compound, symmetry, method, DOS at EF with SOC [per eV per atom]
tetragonal Al2ZnAu2CuSc2, P-4m2, r2SCAN, 0.21